Computed values

| Compound | Space group | Method | Band gap calculated with the LAK functional [eV] |
|---|---|---|---|
| CrOF | P-3 | LAK | 3.15 |